## Hf3Ir2CuAl3 (P-62m)
DFT-r2SCAN results
unit-cell edge length a: 7.162 angstrom
unit-cell edge length c: 3.376 angstrom
ρ_calc: 11.79 g/cm3
mean distance to the closest neighbouring atom: 2.630 angstrom
minimum distance between any two atoms: 2.495 angstrom

## CuPd₃Pt₂ (P4/mmm)
DFT-PBEsol results
softest optical mode frequency at q = 0 (negative if unstable): 63.87 cm^-1

## La8Mg (I4/mmm)
DFT-r2SCAN results
remark: metallic, and in good metals electrons carry most of the heat
Pugh ratio (K/G): 2.22
v_l: 2.61 km/s
transverse sound velocity: 1.39 km/s
average sound velocity: 1.55 km/s
T_D: 140 K
theoretical minimum κ_L: 0.28 W m⁻¹ K⁻¹

## NaCaAlF₆·H₂O (P2₁/c)
DFT-r2SCAN results
hole mass along the b-axis: 15 m₀
effective hole mass along a direction tilted 12° from the normal to the a–b plane: 17 m₀

## NiRuSc₂ (P4/mmm), at 5 GPa
DFT-r2SCAN results
softest optical mode frequency at q = 0 (negative if unstable): 149.7 cm^-1

## Sr₀.₉Ca₀.₁WO₄ (I4₁/a), chemically disordered alloy
DFT-r2SCAN results
mixing enthalpy ΔH_mix: 2.1 meV per atom
ΔH_mix/[x(1 − x)]: 0.138 eV per shared site
ρ_calc: 6.31 g/cm3
deviation from Vegard's law, (V − V_Vegard)/V_Vegard: 0.1 %

## TaMnN (P4/nmm)
DFT-r2SCAN results
ΔH_f: -0.78 eV atom⁻¹

## Na₂HfP₂O₈ (P3̄)
DFT-r2SCAN results
main component V_zz of the EFG tensor at Na: -1.84 ×10²¹ V/m²
quadrupole asymmetry parameter for sodium: 0.00
magnitude of e²qQ/h at the Na site: 4.62 MHz
highest pure quadrupole resonance frequency of sodium: 2.31 MHz
main component V_zz of the EFG tensor at Hf: -5.28 ×10²¹ V/m²
quadrupole asymmetry parameter for hafnium: 0.00

## BaAg(SO4)2 (C2/m)
HSE06, on the structure from r2SCAN, of the electrons alone, at long wavelengths results
n_max − n_min: 0.358
index of refraction (n): 1.764

## MoW₂Te₂Se₄ (P6̄m2)
r2SCAN+rVV10 shifted to the HSE06 gap results
computed energy difference ΔE (absorption onset minus band gap): 0.48 eV
photon energy hν at the 10 per micron onset of direct absorption: 1.74 eV
absorption coefficient at 589 nm from direct transitions: 21 per μm
ideal solar cell efficiency for a 0.5 μm thick absorber with direct absorption only: 20.3 %

## Nb2VCo3 (P63/mmc)
DFT-r2SCAN results
ρ_calc: 8.64 g/cm3

## Tb2CoGa8 (P4/mmm)
DFT-r2SCAN results
400–700 nm absorption cross section per volume of a sphere in water in the small-particle limit: 11 μm²/μm³
700–1350 nm absorption cross section per volume of a sphere in water in the small-particle limit: 3.9 μm²/μm³

## CsTlCuCl6 (C2)
r2SCAN+U+rVV10 results
valence band edge splitting ΔE_v between spin channels: 0.24 eV
opposite-spin conduction band edge above the CBM: 0.90 eV

## GaSr₃N₃ (P6₃/m), n-type carriers
r2SCAN+SOC results
remark: The undoped crystal's own electrons and holes change the coefficient by 10 μV/K or more up to 10¹⁸ per cm³ at 900 K, and the second set's often at heavier doping and lower temperature too. Those values hang on the gap, and on giving electrons and holes the same relaxation time. r2SCAN usually makes a gap too narrow. HSE06 gives these bands a gap of 1.43 eV
Seebeck coefficient S at T = 600 K and doping concentration 1e+18 cm⁻³: -406 μV/K
Seebeck coefficient S at T = 600 K and doping concentration 1e+19 cm⁻³: -216 μV/K
Seebeck coefficient S at T = 600 K and doping concentration 1e+20 cm⁻³: -75 μV/K

## CsRbI2O6 (Pm)
DFT-HSE06 results
computed lowest direct bandgap: 4.330 eV
median optical transition energy: 10.38 eV

## ZnGe₀.₃₇₅Si₀.₆₂₅P₂ (I4̄2d), chemically disordered alloy
DFT-HSE06 results
computed fundamental gap including spin–orbit effects: 1.97 eV
computed E_g (direct): 1.99 eV
computed E_g bowing factor: 0.09 eV